Calculated properties

Q: What does r2SCAN give for CaB$_2$S$_4$ [Pbcn] (at 300 kelvin)?
A: The isochoric heat capacity is 1.56 MJ/(m³ K).

Q: What does r²SCAN+rVV10 give for Na3BaSr2As2P [Amm2]?
A: The mean Bader basin volume (Na) is 10.2 Å³, the mean Bader basin volume (Ba) is 29.9 Å³, the mean Bader basin volume (Sr) is 22.0 Å³, the mean Bader basin volume (As) is 46.2 Å³ and the mean Bader basin volume (P) is 48.2 Å³.

Q: What does PBEsol give for W$_5$Ge$_3$ [I4/mcm] ((001) biaxial strain, ε$_∥$ = -3%, ε$_⊥$ = 0)?
A: The calculated band gap is 0.00 eV.

Q: What does r2SCAN give for uranyl chloride (UO$_2$Cl$_2$) [Pnma]?
A: The isochoric specific heat at 298 K is 0.311 J/(g K).

Q: What does r2SCAN give for Ti$_3$Pd$_{12}$Zn [P4/mmm]?
A: The plasma frequency is 2.98 eV, the rms Fermi velocity is 3.25 ×10⁵ m/s, the resistivity times mean free path is 21.2 ×10⁻¹⁶ Ω m², the lowest plasma frequency is 2.07 eV, the highest plasma frequency is 3.35 eV and the resistivity times mean free path along best axis is 17.9 ×10⁻¹⁶ Ω m².

Q: What does r²SCAN+rVV10 shifted to the HSE06 gap give for K2PI5 [I4mm]?
A: The refractive index at 589 nm (across c) is 2.83 and the refractive index at 589 nm (along c) is 2.15.

Task: estimate the r2SCAN result for Cu$_2$MgSe$_2$ [R-3m].
Answer: quadrupole coupling size (Mg) 4.51 MHz, highest NQR line (Mg) 1.35 MHz, field gradient Vzz (Se) 4.91 ×10²¹ V/m² and field gradient's asymmetry (Se) 0.00

Task: estimate the r²SCAN+rVV10 result for Sr$_3$Te$_2$S [P-3m1].
Answer: shear modulus 26.3 GPa, Young's modulus 65.1 GPa, Poisson ratio 0.24, density 4.54 g/cm³, hydrostatic bulk modulus 41.2 GPa and universal anisotropy index 0.74

Q: What does HSE06 give for the Y–F complex (Y$_{Ca}$–F$_{i}$) in cubic calcium fluoride (remark: shallow levels aren't counted)?
A: The highest stable charge is 1 e.

Q: What does r2SCAN give for SrMgAsF [P4/nmm]?
A: The vibrational free energy (50 K) is 35 meV/atom, the vibrational free energy (100 K) is 32 meV/atom, the vibrational free energy (200 K) is 15 meV/atom, the vibrational free energy (298 K) is -12 meV/atom, the vibrational free energy (600 K) is -138 meV/atom and the vibrational free energy (1000 K) is -363 meV/atom.

Task: estimate the r2SCAN result for Sr$_3$Al [Pnma].
Answer: net magnetic moment 0.24 μB/atom

Q: What does r2SCAN give for LaRhAl$_4$Ge$_2$ [P4/mmm]?
A: The interband ε2 (3 eV) is 17 and the interband ε2 (5 eV) is 10.